Computed values

With PBE, we obtain for ZrO2 (Cmcm) a crystal density of 3.03 g cm⁻³, an energy relative to competing phases of 126 meV atom⁻¹ and a cohesive energy per atom of 7.44 eV per atom. Experiment gives ZrO2 (monoclinic, P21/c) a cohesive energy of 7.562 eV per atom (0 K). Experiment gives ZrO2 (phase not stated) a density of 6.1 g/cm³ (structural zirconia ceramic).
Calculations on HfSiO4 (I41md) (at p = 10 GPa) with r2SCAN yield a relative change in volume ΔV/V0 of -3.774 %.
With r2SCAN+D4, we obtain for GaSiS (R-3m) a volume per atom of 21 Å³ per atom.
Calculations on BaPbBr4 (P321) with r2SCAN+rVV10 yield a crystal density of 5.89 g cm⁻³, an energy relative to competing phases of 18 meV atom⁻¹ and a cohesive energy per atom of 3.66 eV per atom.
With r2SCAN+U, we obtain for CoAlO3 (R-3) a bulk modulus of 262 GPa.
With HSE06, we obtain for Li2MgGe (Fm-3m) a computed Eg of 0.0 eV.
With HSE06, we obtain for SrCaTi2O6 (Cmcm) a computed minimum vertical gap between the valence and conduction bands of 3.62 eV.
With PBEsol, we obtain for HfSiTe (P4/nmm) (remark: without LO-TO splitting) a maximum zone-center phonon frequency (no LO-TO splitting) of 322 1/cm.
Calculations on Li5Ni3Ga4 (P-3m1) with r2SCAN yield a volume per atom of 12 Å³ per atom.
Calculations on CePdSi3 (I4mm) with r2SCAN yield a formation energy of -0.7 eV per atom.
With HSE06@PBE, we obtain for villiaumite (NaF) a computed smallest valence-to-conduction band gap at the same k-point of 8.441 eV. Measurements on NaF (Fm-3m) find a band gap of 12.0 eV (rock-salt, approximate).
Calculations on MgZn2O3 (Cmc21) with r2SCAN yield an average electron effective mass of 0.29 m_0.